Computed values

DFT-r2SCAN predicts that MgCr4S8 [R-3m] has a relative change in magnetic moment per unit volumetric strain, (dM/M)/(dV/V) of 0.52 and a K of 60.2 GPa. DFT-r2SCAN predicts that SnAgTm [P63mc] has a Fermi-level DOS including spin-orbit effects of 0.13 per eV per atom. SOGGA predicts that PtCdBa [P4/nmm] has a compression modulus of 51 GPa. DFT-r2SCAN predicts that B20 AlPt [P213] (+2.4% uniaxial strain parallel to [111]) has a mean density of states in a window of roughly ±0.2 eV centred on EF of 0.197 states/eV per atom, a strain energy Es of 5.398 meV per atom and a σ_uniaxial (tensile > 0) of 4.863 GPa. r2SCAN+rVV10 predicts that the (10-12) surface of Sc5As4Te [P63/mmc] has a surface energy γ of 1.37 J/m^2. DFT-HSE06 gives a nearest-neighbor Si_{Y}–Ca_{Y} pair in C-type yttrium oxide (remark: the host may rearrange around Ca_Y–Si_Y(+2); the host may rearrange around Ca_Y(+1)) a complex binding energy for Fermi level at the host's own trapped hole's level (positive if bound) of 0.66 eV. Ziman's formula (on r2SCAN's electron-phonon coupling, with PBEsol's spin-orbit correction) predicts that ordered Hf1.5Zr0.5B3 [Amm2] (spin-orbit: if heavy) has a phonon-limited TCR at 300 K (r2SCAN, including any SOC correction) of 0.455 % per K. DFT-r2SCAN predicts that Pd9YSr2 [R-3m] has a mean Bader charge on strontium atoms of 1.33 e, a mean Bader charge on yttrium atoms of 1.89 e and a mean Bader charge on palladium atoms of -0.50 e. DFT-r2SCAN gives K3RbCl4F4 [Amm2] a mean separation ⟨d⟩ between potassium and its 5 closest neighbors of 2.693 Å. r2SCAN with HSE06 band edges gives Mg_{i} in zinc oxide (ZnO) (growth conditions giving the lowest defect formation energy) (remark: further charges may be stable) a defect formation energy at mid-gap of 0.81 eV. DFT-r2SCAN gives K3TlF4 [Amm2] a cell volume per atom of 19.6 Å³ per atom. SevenNet-0 (machine-learned potential) gives ordered Mg0.6Zn0.4Se0.4Te0.6 [Imm2] a polycrystalline shear modulus in the Voigt-Reuss-Hill approximation of 14.96 GPa, a polycrystalline Young's modulus (Hill) of 40.12 GPa, a νH of 0.341, a longitudinal acoustic velocity (polycrystalline average) of 3.857 km s⁻¹, an isotropic aggregate VS of 1.893 km s⁻¹ and a θD from elastic constants of 204.6 K.